First-principles data

At the r²SCAN level, the (N(O)–V(O)) defect complex in monoclinic HfO₂ (P2₁/c, No. 14) shows an E(d = 4.81 Å) − E(nearest pair) for q = +1 (lowest found) of 0.65 eV.